r2SCAN run on SrPd2Ge2 (P4/nmm) finished: unscreened plasma energy of free electrons = 5.09 eV, least unscreened plasma energy over polarisations = 3.24 eV, lowest plasmon = 12.69 eV, plasmonic quality −ε1/ε2 at 633 nm = 1.1, sunlight absorbed by an opaque piece = 31 %, daylight through a 10 nm film = 43 %
r2SCAN run on Rh4PdIn5 (P4/mmm) finished: width of hyperbolic range = 0.00 eV, mean interband ε2 from 800 to 2500 nm = 27